{"formula": "SeTi", "sg": "P6̄m2", "xc": "PBEsol+DMFT", "electronic specific heat coefficient [mJ/(mol K²)]": 1.064}
{"formula": "Fe₃Ge₂Mn₂N₂V", "sg": "Fmm2", "xc": "PBEsol+DMFT", "electronic specific heat coefficient [mJ/(mol K²)]": 61.02}